Calculations on Ca3BiO3Cl3 in Pnma with r2SCAN yield a chlorine 3p occupation number per atom of 5.7 and an occupied Cl 3p band center relative to the valence band maximum of -1.88 eV.
Calculations on Sr3Si4 in C2/c with r2SCAN yield a ρ of 3.49 g/cm3, an energy above the convex hull of competing phases of 12 meV per atom, an atomization energy per atom of 3.92 eV/atom and a DOS at E_F of 0.45 per eV per atom.
With r2SCAN, we obtain for Ta3Ru2Rh in P4/mmm (remark: metallic, and in good metals electrons carry most of the heat) a B/G ratio of 3.04, a P-wave velocity V_P of 5.02 km/s, a transverse sound velocity of 2.40 km/s, an average speed of sound of 2.70 km/s, a θ_D of 320 K and a lower limit of lattice thermal conductivity of 0.87 W/m·K.
With r2SCAN, we obtain for Ba2IrPtGe in P4/nmm a resistivity–mean free path product along the worst axis of 155 ×10⁻¹⁶ Ω m².
With HSE06 + SOC, we obtain for mobile electrons in Ca3MgO4 in Cmmm a (S²σ/τ)_max at room temperature subject to abs(S) ≥ 100 μV/K of 6.5 ×10¹⁰ W/(m K² s) and a (S²σ/τ)_max at T = 600 K subject to abs(S) ≥ 100 μV/K of 29 ×10¹⁰ W/(m K² s).
Calculations on Rb2CaYbBi2 in P-4m2 with r²SCAN+rVV10 yield a minimum Ca–Bi interatomic distance of 3.20 angstrom, a minimum Yb–Bi interatomic distance of 3.20 angstrom and a minimum Rb–Bi interatomic distance of 3.75 angstrom.
Calculations on an oxygen–silicon defect pair (O_i–Si_Hf) in ordered Hf0.5Zr0.5O2 in Pc (chemically ordered alloy) with r2SCAN (remark: some electrons of Si_Hf–O_i(-4) may be the host's own; Si_Hf–O_i(-4) may not be converged; some electrons of Si_Hf(-2) may be the host's own) yield an association energy for Si_Hf^{2-} + O_i^{2-} → (Si_Hf–O_i)^{4-} (positive = bound) of 0.23 eV.
Calculations on RuRh6Pt in P4/mmm with r2SCAN yield a N(E_F) of 1.15 per eV per atom.